DFT results

Formula & Space group & Method & Remark & Magnetic moment [μB/formula unit] \\
\hline
rhombohedral Si$_2$O$_9$P$_2$ & #166 & r2SCAN & - & 0.00 \\
tetragonal NiFe$_2$W & #123 & PBEsol & - & 1.60 \\
MgHf2ZrN4 & I4/mmm & r2SCAN & - & 0.00 \\
pyrochlore Sn$_2$Gd$_2$O$_7$ & - & PBEsol & other calculations of this phase find no net moment & 14.00 \\
tetragonal Al$_2$GaFe$_3$ & #123 & WC & doubtful; other calculations of this phase find no net moment & 2.12 \\
orthorhombic GeMo$_2$O$_8$ & #58 & HSE06 & - & 0.00 \\
monoclinic VBiTe$_4$ & #10 & r2SCAN+rVV10 & another spin order may be lower & 1.13 \\
cubic MnTi & #221 & revTPSS & - & 0.71 \\
AgPbCrF6 & P-31c & PBE+U & another spin order may be lower & 3.00 \\
V3WAl2C2 & P63/mmc & r2SCAN & - & 0.00 \\
tetragonal PtUAs$_2$ & #129 & HSE06 & another spin order may be lower & 2.07 \\
I-WCu$_2$Se$_4$ & - & r2SCAN & - & 0.00 \\
orthorhombic Hf$_2$ScCaN$_4$ & #74 & r2SCAN & - & 0.00 \\
1T-GeS$_2$ & #164 & r2SCAN+rVV10 & - & 0.00 \\
calcite CaCO$_3$ & #167 & r2SCAN+rVV10 & - & 0.00 \\
tetragonal NiCoLaAs$_2$ & #119 & HSE06 & other calculations of this phase find no net moment & 2.13 \\
trigonal Bi$_2$LaNa$_3$ & #164 & r2SCAN & - & 0.00 \\
orthorhombic Ti$_2$C & #62 & r2SCAN & - & 0.00 \\
VZnTe2 & C2 & r2SCAN+rVV10 & - & 3.0 \\
triclinic BaFe$_2$P$_4$O$_{14}$ & #2 & r2SCAN+U & - & 0.00 \\
Ni3Ag & C2/m & LDA & another spin order may be lower & 1.71 \\
orthorhombic NiSb$_2$O$_6$ & #65 & PBEsol & another spin order may be lower & 2.11 \\
monoclinic Rh$_3$MoV & #15 & r2SCAN & - & 0.00 \\
CoNiB2 & Amm2 & r2SCAN & - & 0.00 \\
AlB12C6N10 & Pmm2 & r2SCAN & - & 0.00 \\
trigonal Hg$_3$SbF$_6$ & #162 & r2SCAN+rVV10 & - & 0.00 \\
GeF2 & P212121 & r2SCAN+rVV10 & - & 0.00 \\
Li4BeO3 & C2221 & r2SCAN & - & 0.00 \\
cubic TaZr$_3$N$_4$ & #221 & r2SCAN & - & 0.00 \\
NaMgVO4 & Cmcm & r2SCAN & - & 0.00 \\
rhombohedral SiTe & #160 & r2SCAN+rVV10 & - & 0.00 \\
hexagonal AlMn$_2$As$_3$ & #187 & r2SCAN & another spin order may be lower & 7.05 \\